DFT results

| crystal | symmetry | theory | theoretical maximum bandgap in the neighbourhood of the Fermi energy [eV] | theoretical HOMO-LUMO gap [eV] |
|---|---|---|---|---|
| AgCu3In4Te8 | P1, No. 1 | GW (G0W0 from r2SCAN) | 0.515 | 0.515 |